r2SCAN gives CHf3Te (#63) a product of resistivity and electron mean free path along the least favourable axis of 51.2 ×10⁻¹⁶ Ω m².
r2SCAN predicts that Al3La2Zn5 (#72) has a Drude plasma energy ħΩ_p of 4.49 eV, a root mean square (RMS) electron velocity on the Fermi surface of 6.81 ×10⁵ m/s, a ρλ of 17.5 ×10⁻¹⁶ Ω m², a smallest principal plasma frequency of 4.38 eV, a largest principal value of ωp of 4.55 eV and a resistivity–mean free path product along the best axis of 17.4 ×10⁻¹⁶ Ω m².
r2SCAN+U gives AgMnO4P (#2) an electron effective mass m* of 0.54 m0.
r2SCAN gives CuF6FrGa (#74) a hull distance of 0.0 meV/atom, a calculated density of 5.65 g/cc and a ΔEf with SOC of -2.634 eV per atom.
HSE06 + spin-orbit coupling predicts that p-type carriers in Cl3RbSr (#62) (remark: The holes are so heavy that they may hop rather than move in bands, which the calculation assumes) has an absolute Seebeck coefficient S(T = 900 K) at doping level N = 1e+18 cm⁻³ of 902 μV/K, an absolute Seebeck coefficient S(T = 900 K) at doping level N = 1e+19 cm⁻³ of 704 μV/K, an absolute Seebeck coefficient S(T = 900 K) at doping level N = 1e+20 cm⁻³ of 506 μV/K and an absolute Seebeck coefficient S(T = 900 K) at doping level N = 1e+21 cm⁻³ of 312 μV/K.
r2SCAN+rVV10 predicts that Fm-3m gold(111) on an I4/mcm KInTe2(100) substrate has a closest atomic contact across the interface of 2.72 Å and an interface dipole of 0.896 eV.
PBEsol gives AgAu2In (#25) a softest optical mode frequency at q = 0 (negative if unstable) of 55.63 1/cm.
HSE06 + spin-orbit coupling predicts that p-type carriers in Ag3Se2TaTe2 (#35) has an absolute Seebeck coefficient S(T = 900 K) at doping level N = 1e+18 cm⁻³ of 596 μV/K, an absolute Seebeck coefficient S(T = 900 K) at doping level N = 1e+19 cm⁻³ of 400 μV/K, an absolute Seebeck coefficient S(T = 900 K) at doping level N = 1e+20 cm⁻³ of 224 μV/K and an absolute Seebeck coefficient S(T = 900 K) at doping level N = 1e+21 cm⁻³ of 108 μV/K.
HSE06 predicts that NNa5O4W (#36) has a calculated Eg of 4.7 eV.
r2SCAN+rVV10 predicts that Ti14.8Ge10.6Ta6.8O67.8 glass (remark: a learned potential made the glass) has an amorphous limit of thermal conductivity (Cahill–Pohl) at 300 K of 0.90 W/m·K, a glass-limit thermal conductivity from Cahill's formula for T ≫ ΘD of 0.99 W/m·K, a longitudinal sound velocity of 4.72 km s⁻¹ and a transverse sound velocity vt of 2.66 km s⁻¹.
r2SCAN gives an As2SSc3(001) slab (#71) (thickness t = 11.3 Å) a mean nearest-neighbour distance of 2.642 Å, a film thickness measured between the outermost atomic centers of 9.818 Å and a closest atom–atom distance of 2.525 Å.
r2SCAN gives C4Nb2ScTa (#10) a bulk modulus of 283 GPa.
r2SCAN gives Ag2Au4Zn5 (C2/m) an interband ε2 averaged over 800–2500 nm of 60.
PET-OMat-S (machine-learned potential) gives iridium at the cobalt position in Ni2In-type CoGeMn (1 of 12 replaced) a ΔE_sub of 0.1 eV.
r2SCAN+rVV10 gives P63/mmc niobium diselenide (0001) on a Pn-3m SiC2N4(111) substrate a closest atomic contact across the interface of 1.89 Å.
r2SCAN+rVV10 gives Ta4VTi5 (P4/mmm) a calculated Eg of 0.0 eV.
r2SCAN+rVV10 predicts that Mn2TiTe6 (C2/m) has a calculated Eg (1L) of 0.00 eV.
r2SCAN gives Ge(001)/NiGe(212) heterointerface with Sn atoms occupying Ge sites (at a coverage of 0.78 × 10¹⁴ atoms cm⁻²) (remark: the contact is strongly strained; an idealized interface; this method failed its lab check) an energy of segregation from the germanium interior to the interface of -0.37 eV and an interfacial segregation energy relative to bulk NiGe of -0.42 eV.
r2SCAN+D3(BJ)-ATM predicts that the (010) surface of BeZn2S3 (Imm2) (16.5 Å film) has a calculated Eg of 3.3 eV.
r2SCAN+rVV10 predicts that I-AuBr has an avg. Bader charge (Au) of 0.20 e and an avg. Bader charge (Br) of -0.20 e.
r2SCAN gives Br3Eu5O10Se2 (#12) a ΔEf of -2.3 eV per atom.
PBEsol predicts that SrRuTeO6 (P312) (at 5 GPa) has a softest optical mode frequency at q = 0 (negative if unstable) of 134.7 1/cm.
HSE06 + spin-orbit coupling gives p-type carriers in chalcopyrite MgP2Sn an absolute Seebeck coefficient S(T = 300 K) at doping level N = 1e+18 cm⁻³ of 497 μV/K, an absolute Seebeck coefficient S(T = 300 K) at doping level N = 1e+19 cm⁻³ of 311 μV/K, an absolute Seebeck coefficient S(T = 300 K) at doping level N = 1e+20 cm⁻³ of 165 μV/K and an absolute Seebeck coefficient S(T = 300 K) at doping level N = 1e+21 cm⁻³ of 62 μV/K.
mBEEF predicts that a Mg2P2Sr(11-20) slab (#164) (thickness t = 12.8 Å) (remark: doubtful: it includes the strain energy of another functional's geometry) has a surface energy γ of 0.9 J m⁻².